Calculated properties

[r2SCAN+rVV10] Sr₂CuCrO₃S(100) surface (space group P4/nmm), film 3.9 angstroms in thickness: surface ionization energy = 1.78 eV
[rev-vdW-DF2] Pb₅SnSe₆ (space group Amm2), 2D form, layer count 1 (remark: doubtful): surface ionization energy = 4.47 eV
[HSE] BaBi₂Nb₂O₉(102) surface (space group I4/mmm), top layer NbO₃, then Bi, from the bulk band edges: surface ionization energy = 5.26 eV
[r²SCAN] ordered In₀.₅Ga₀.₅S₀.₅Te₀.₅, neutral vacancy on the Te sublattice (V_Te) in a sheet, 36-atom simulation cell (remark: doubtful): ionization energy = 6.00 eV
[HSE] Ca3CrN3 (space group Cmcm), (001) surface, ending in Ca3CrN3 over Ca3CrN3, from the bulk band edges: surface ionization energy = 3.93 eV
[HSE] Zn₂FeAl₃O₈(01-15) surface (space group R-3m), top layer half a layer of Al, then 2 O, from the bulk band edges: surface ionization energy = 7.44 eV
[r2SCAN+rVV10] NH4CdCl3-type SrHfSe₃(101) surface: surface ionization energy = 5.54 eV
[r2SCAN+rVV10] CaSn₄Te₅(001) surface (space group I4/mmm), top layer SnTe, then SnTe and CaTe, from the bulk band edges: surface ionization energy = 3.92 eV
[r2SCAN+rVV10] Mn₃(PO₄)₂(100) surface (space group P2₁/c): surface ionization energy = 6.07 eV
[HSE] ordered Ba₀.₅Sr₀.₅TiO₃(100) surface (space group P4/mmm), top layer Ti₂O₄, then BaSrO₂, from the bulk band edges: surface ionization energy = 7.49 eV
[r²SCAN] AlCrO3 (space group R32), (01-12) surface: surface ionization energy = 5.32 eV
[HSE] BaZrO₃(001) surface (space group I4/mcm), top layer ZrO₂, then BaO, from the bulk band edges: surface ionization energy = 6.30 eV
[HSE] LiCdPSe₄(100) surface (space group I-4), film 9.3 angstroms in thickness: surface ionization energy = 6.47 eV
[GGA-PBEsol] As2O3, neutral O vacancy (site 1 of 3) in a sheet, 20-atom cell: ionization energy = 5.34 eV
[r²SCAN] Al₂Se₃(010) surface (space group Cc), top layer AlSe₃, then Al, from the bulk band edges: surface ionization energy = 6.51 eV
[r2SCAN+rVV10] Tl₆SCl₄(100) surface (space group P4/mnc), top layer half a layer of Tl₂S, then Tl, from the bulk band edges: surface ionization energy = 4.81 eV
[HSE06+D3] ordered GaTe₀.₃₇₅Se₀.₆₂₅ (space group Cm), 2D form, 2-layer-thick film (remark: doubtful): surface ionization energy = 5.99 eV
[HSE] Ni2W(CN)8 (space group I4/mcm), (101) surface, ending in C over C (out of CN), N (out of CN) and N, from the bulk band edges: surface ionization energy = 5.16 eV
[r²SCAN] LiCaLuMg₁₃Se₁₅S(11-20) surface (space group R3m): surface ionization energy = 4.28 eV
[HSE] RbF·H₂O(101) surface (space group Pnma), top layer F, then RbH₂, from the bulk band edges: surface ionization energy = 8.33 eV
[r²SCAN] SrZn(CO₃)₂(0001) surface (space group R-3), top layer half a layer of Zn, then CO₃, from the bulk band edges: surface ionization energy = 6.78 eV
[r²SCAN] Cd₄TlBiAs₄(201) surface (space group P2/m): surface ionization energy = 4.40 eV
[r2SCAN+rVV10] Mg₂ZrO₄(010) surface (space group C2/m), film 6.6 angstroms in thickness: surface ionization energy = 5.45 eV
[SCAN+rVV10] GeBiSbTe₄, 2D form (remark: doubtful): ionization energy = 5.28 eV
[r2SCAN+rVV10] ZnInSbTe(11-20) surface (space group R3m): surface ionization energy = 5.02 eV
[N12] TlPO₃(001) surface (space group P2₁/c), film 6.0 angstroms in thickness: surface ionization energy = 6.50 eV
[HSE] Bi₂(SO₄)₃(20-1) surface (space group C2/c), top layer O, then O and 2 O, from the bulk band edges: surface ionization energy = 9.29 eV
[GGA-PBEsol] ScBi₂S₄Cl(010) surface (space group C2/m), film 3.9 angstroms in thickness: surface ionization energy = 6.71 eV
[r²SCAN] Na₂RuO₃(010) surface (space group C2/c), top layer Na₃RuO₄, then 2 O, from the bulk band edges: surface ionization energy = 3.22 eV
[GGA-PBEsol] In₂AlNAs₂(11-20) surface (space group P3m1), film 7.9 angstroms in thickness: surface ionization energy = 5.10 eV
[r2SCAN+rVV10] AgCuAl₂Te₄(110) surface (space group I-4), top layer AgAlTe₂, then CuAlTe, from the bulk band edges: surface ionization energy = 5.16 eV
[HSE] Bi₂O₂Se(101) surface (space group I4/mmm), top layer Bi, then O, from the bulk band edges: surface ionization energy = 4.52 eV [experiment: Bi2O2Se (I4/mmm): surface ionisation energy = 5.1 eV (n-type, valence band level)]